Au3CuPd2 (Cmmm, orthorhombic) was studied in r2SCAN, where its ⟨q_Bader⟩(Pd) equals 0.04 e, its ⟨q_Bader⟩(Cu) equals 0.41 e and its ⟨q_Bader⟩(Au) equals -0.16 e.